TaO (Pm-3m) by PET-OMAD-S (machine-learned potential) => lowest optical phonon at the zone centre (negative if imaginary) 113.8 cm⁻¹, mean linear thermal expansion coefficient at 300 K 5.411 10⁻⁶/K, mean Grüneisen parameter at 300 K 1.602, heat capacity at constant pressure at 300 K 40.52 J/(mol K), entropy at 298.15 K 46.16 J/(mol K)